Simulation summary

Crystal, Space group, System, lab value, Method, Remark, Bulk modulus K [GPa]
rhombohedral TiSiC2, No. 160, (0001)-plane biaxial strain: +0.75%, -, DFT (PBEsol), -, 182
orthorhombic HfAl3, No. 69, -, -, DFT (PBEsol), -, 113
tetragonal RuIr, No. 123, -, -, PET-OMAD-S (machine-learned potential), -, 345
orthorhombic ZrCuSn, No. 62, -, -, r2SCAN meta-GGA, -, 122
monoclinic NaTlAg2F6, No. 14, -, -, r2SCAN+rVV10, -, 60
cubic Be2C, No. 225, -, -, DFT (PBE), -, 201
orthorhombic W2IrPt, No. 25, -, -, PET-OMAD-S (machine-learned potential), -, 327
Ba-I, -, -, "bulk modulus 9.8 GPa (298 K, compressibility)", DFT (PBEsol), -, 9
monoclinic Al(OH)F2, No. 12, -, -, r2SCAN meta-GGA, -, 61
cubic Ba3CaAu2Bi2, No. 224, ISPIN = 1, -, r2SCAN+rVV10, -, 37
cubic ordered Ta0.5Nb0.5Mo, No. 225, -, -, r2SCAN meta-GGA, -, 234
tetragonal HfZrTiN3, No. 107, -, -, PET-OMat-S (machine-learned potential), -, 249
hexagonal NiSe, P63/mmc, -, -, DFT (PBEsol), -, 138
tetragonal ordered Hf0.5Ti0.5H2, No. 123, -, -, PET-OMAD-S (machine-learned potential), doubtful: it relaxed to a cell whose proportions differ from the given one's by over 8%, 143
LiCa2In, Fm-3m, -, -, PBE+D3(BJ), -, 30
rhombohedral Y2Cu3Be4, No. 166, -, -, DFT (PBE), -, 97
Si2GeSn, P-4m2, -1% biaxial strain in the (001) plane, -, DFT (PBEsol), -, 74
tetragonal CoAl3, No. 123, -, -, PET-OMAD-S (machine-learned potential), -, 108
tetragonal CaNi4P3, No. 123, -, -, r2SCAN meta-GGA, -, 146
Y2Ni2Al, Immm, -, -, r2SCAN meta-GGA, -, 96
B3 AlP, -, (001)-plane biaxial strain: -1.2%, unstrained AlP (F-43m): bulk modulus 95 GPa, DFT (PBEsol), -, 91
WMoCuAl5, P4/mmm, -, -, r2SCAN meta-GGA, -, 163
hexagonal VW3N4, No. 187, -, -, PET-OMAD-S (machine-learned potential), -, 351
rock salt ScSe, -, -, -, r2SCAN meta-GGA, -, 88
orthorhombic PbMg2O4, No. 74, -, -, r2SCAN meta-GGA, -, 131
LuRu3B2, P6/mmm, -, -, DFT (PBEsol), -, 248
cubic InB3N4, No. 215, -, -, MACE-MPA-0 (machine-learned potential), -, 230
β-cristobalite SiO2, No. 122, -, "SiO2 (amorphous, vitreous silica): bulk modulus 37.4 GPa (298 K)", DFT (PBEsol), -, 21
Tm3Pt4Ge4, Immm, -, -, DFT (PBE), -, 135
orthorhombic CrSbS3, No. 62, -, -, r2SCAN meta-GGA, -, 40
tetragonal Ca2Be4Ge3B6, No. 123, -, -, DFT (PBE), -, 99
trigonal BaCdO2, No. 152, -, -, r2SCAN+rVV10, -, 76